DFT results

Crystal; Symmetry; Theory; Remark; Result
tetragonal Rb3Hg2Cl7 (rubidium mercury chloride); I4/mmm, No. 139; r²SCAN+rVV10; -; "E_above_hull 28 meV/atom; cohesive energy per atom 2.68 eV atom⁻¹; mass density 4.13 g cm⁻³; formation enthalpy with spin-orbit coupling -1.579 eV atom⁻¹"
triclinic Ca3Al3N5 (calcium aluminum nitride); P-1, No. 2; HSE06; -; calculated band gap 3.8 eV
hexagonal Y3CuSnS7 (yttrium copper tin sulfide); P63, No. 173; r2SCAN; signs depend on the cell's orientation; "r33^el -0.41 pm/V; r51^el -0.24 pm/V; r13^el -0.24 pm/V; r41^el 0.00 pm/V"
orthorhombic KY(TeO3)2; Pnma, No. 62; HSE06+D3; -; formation energy per atom -2.0 eV atom⁻¹